Q: What does PBEsol give for Sn<sub>2</sub>K<sub>2</sub>O<sub>3</sub> (R32)?
A: The cell volume (hexagonal axes, Z = 3) is 442.1 Å³.